{"formula": "(H₃O)₂ZrF₆", "sg": "C2/c, no. 15", "xc": "r2SCAN+rVV10", "E(VB) − E(VB−1) [eV]": 0.00}
{"formula": "ZrMoGe", "sg": "Pnma, no. 62", "xc": "r2SCAN meta-GGA", "average volume of zirconium atoms by Bader partitioning [Å^3]": 14.6, "average volume of molybdenum atoms by Bader partitioning [Å^3]": 18.3, "average volume of germanium atoms by Bader partitioning [Å^3]": 19.5}
{"formula": "IrCo4Ni3", "sg": "P3m1", "xc": "BLYP", "calculated band-gap energy [eV]": 0.00}
{"formula": "La2IrPd3In2", "sg": "P3m1", "xc": "r2SCAN meta-GGA", "formation energy [eV/atom]": -0.77}